DFT (LDA) predicts that GaAl2P3 (P3m1) has a unit cell volume (Z = 1) of 119.4 Å³.

MS2 predicts that Mo has a unit cell volume (2 atoms) of 30.97 Å³ and a volume per atom of 15.48 Å³.

DFT-r2SCAN predicts that BeNa2Si5O12 (I-4, No. 82) has a unit cell volume of 518.0 Å³ and a number of formula units Z of 2.

DFT-r2SCAN predicts that GaIn2Mg (Cmc21, No. 36) has a volume of the unit cell (32 atoms) of 731.5 Å³.

PET-OMat-S+D3(BJ) (machine-learned potential) predicts that Al2InN3 (Cm, No. 8) has a unit-cell volume (Z = 4) of 288.3 Å³.

DFT (LDA) predicts that CoNiCuGa2 (P3m1) has a unit cell volume of 63.20 Å³, a number of formula units Z of 1 and a volume per atom of 12.64 Å³.

DFT-r2SCAN gives CrNb5O6 (P4/mmm) a cell volume of 145.7 Å³ and a number of atoms in the cell of 12.

DFT-r2SCAN predicts that V2Ir2Pd (P4/mbm) has a unit cell volume of 144.8 Å³ and a number of formula units Z of 2.

DFT (LDA) predicts that Rb (Im-3m) has a unit cell volume of 155.4 Å³ and a number of atoms in the cell of 2.

GFN1-xTB (tight binding) gives In4P2AsSb (I-4) a volume of the conventional unit cell (16 atoms) of 457.0 Å³ and a volume per atom of 28.56 Å³.

SevenNet-l3i5 (machine-learned potential) predicts that Al3GaSc2N6 (Cm, No. 8) has a unit cell volume of 289.9 Å³ and a number of atoms in the cell of 24.

PET-MAD-S 1.6 (machine-learned potential) predicts that NaIn2Cl3 (Immm) has a unit cell volume of 347.1 Å³ and a number of atoms in the cell of 12.

DFT-r2SCAN gives InPt4Eu (F-43m, No. 216) a cell volume (24 atoms) of 445.9 Å³ and a volume per atom of 18.58 Å³.

r2SCAN+U predicts that FeRbF4 (Pmmn, No. 59) has a cell volume (Z = 4) of 366.7 Å³.

r2SCAN+rVV10 gives HfVPtS6 (Cm) a conventional cell volume of 356.7 Å³ and a number of atoms in the cell of 18.

AM05 predicts that VS (Pnma) has a volume of the conventional unit cell (8 atoms) of 103.4 Å³ and a volume per atom of 12.93 Å³.

DFT-HSE06 gives ZnRu3 (P4/mmm, No. 123) a cell volume of 53.64 Å³ and a number of atoms in the cell of 4.

r2SCAN+rVV10 predicts that PbRbCl3 (R-3, No. 148) has a volume of the conventional unit cell (hexagonal axes, 30 atoms) of 1060 Å³.

HSE12s predicts that Al5Mo (P6322, No. 182) has a unit-cell volume (12 atoms) of 181.0 Å³ and a volume per atom of 15.08 Å³.

r2SCAN+rVV10 predicts that Co2GeTe5 (Pnnm) has a unit cell volume (Z = 4) of 774.4 Å³ and a volume per atom of 24.20 Å³.

DFT-PBE gives L10 NiMn (P4/mmm, No. 123) a unit-cell volume (Z = 1) of 23.40 Å³.

DFT-r2SCAN gives In5S7 (C2/m, No. 12) a volume of the unit cell of 548.6 Å³ and a number of formula units Z of 2.

DFT-r2SCAN predicts that PtTiGe (P-6m2, No. 187) has a cell volume V (3 atoms) of 46.06 Å³.

DFT-PBEsol predicts that VHfO4 (Pmmm, No. 47) has a unit cell volume of 134.2 Å³, a number of formula units Z of 2 and a volume per atom of 11.18 Å³.

DFT-PBEsol predicts that Ga3InP3Sb (R3m, No. 160) has a volume of the conventional unit cell (hexagonal axes) of 558.3 Å³, a number of formula units Z of 3 and a volume per atom of 23.26 Å³.

DFT-PBEsol predicts that TcCs2FCl5 (I4mm, No. 107) has a cell volume V (18 atoms) of 504.9 Å³.

SevenNet-0 (machine-learned potential) gives PtAgF4 (C2/m) a unit-cell volume of 200.5 Å³ and a number of atoms in the cell of 12.

DFT (LDA) gives In2Si2O7 (C2/m) a volume of the conventional unit cell of 258.8 Å³, a number of formula units Z of 2 and a volume per atom of 11.76 Å³.

PET-MAD-S 1.6 (machine-learned potential) gives CsNaCdS2 (P3m1) a cell volume of 142.0 Å³ and a number of atoms in the cell of 5.

DFT-r2SCAN predicts that NbN2 (P-6m2, No. 187) has a volume of the conventional unit cell of 31.74 Å³ and a number of atoms in the cell of 3.

AM05 gives ordered Sn0.2Ge0.7Si0.1 (Cm, No. 8) a unit cell volume (20 atoms) of 505.8 Å³ and a volume per atom of 25.29 Å³.

DFT (LDA) gives IrMo2 (Fm-3m, No. 225) a cell volume (Z = 4) of 209.6 Å³.